DFT results

compound & space group & case & method & remark & result \\
\hline
intermetallic SrPd$_2$Al$_{10}$ & Cmcm, no. 63 & - & r2SCAN meta-GGA & - & interband ε$_2$ at 3 eV 17; interband ε$_2$ at 5 eV 5.1 \\
CsKSF$_6$ & P312, no. 149 & constrained to the CsKSeF$_6$ lattice & r2SCAN meta-GGA & - & median optical transition energy 8.840 eV \\
EuGdCuO$_4$ (europium gadolinium copper oxide) & I4mm, no. 107 & - & r2SCAN meta-GGA & - & calculated band-gap energy 0.28 eV \\
Cd4Te3Se & R3m & Se on Cd's site, site 3a at 0 0 0.74, in the growth that favours it most & r2SCAN+rVV10 with HSE06 band edges & further charges may be stable & defect formation energy at mid-gap 1.90 eV \\
CaAl2As2 & R-3m & - & DFT (PBEsol) & - & lowest ω$_{opt}$(Γ) (< 0 if imaginary) 87.89 cm-1 \\
Cu$_4$O(SeO$_3$)$_3$ & P$\bar{1}$, no. 2 & - & r2SCAN meta-GGA & - & nearest-neighbour Se–O distance 1.68 Å; nearest-neighbour Cu–O distance 1.91 Å \\
NaO (disodium peroxide) & C2/m, no. 12 & - & G0W0+BSE & - & binding energy E$_b$ of the lowest-energy direct exciton 3.228 eV; lowest bright exciton energy 4.508 eV \\
CsNpO4 & Pbcm & - & r2SCAN meta-GGA & - & mean atomic volume 18.4 Å3/atom \\
intermetallic MnNiRuAl & F$\bar{4}$3m, no. 216 & - & r2SCAN meta-GGA & metallic, and in good metals electrons carry most of the heat & B/G 1.83; longitudinal sound velocity v$_L$ 6.48 km s⁻¹; transverse elastic wave velocity v$_t$ 3.64 km s⁻¹; average sound velocity 4.05 km s⁻¹; Debye temperature θ$_D$ 517 K; theoretical minimum κ$_L$ 1.4 W/mK \\
intermetallic Mg$_2$HfRh$_3$ & P$\bar{3}$m1, no. 164 & - & r2SCAN meta-GGA & - & E$_{form}$ -0.81 eV per atom \\
PbZnSeTe & R3m & - & r2SCAN meta-GGA & - & mean atomic volume 33.5 Å3/atom \\
YTaO$_4$(010) covered by HfSi(001) & - & - & r2SCAN+rVV10 & this method failed a lab check: work of separation & work of interfacial separation 1.22 J/m^2 \\